Computed values

DFT-r2SCAN predicts that Mg5Zn24 (I-43m, No. 217) has an interband ε2 (3 eV) of 10 and an interband ε2 (5 eV) of 1.9.